Calculated properties

Calculations on ordered Al₂CSe₀.₅S₀.₅ (R3m) with r²SCAN yield a unit cell volume (hexagonal axes) of 395.8 Å³ and a number of atoms in the cell of 24.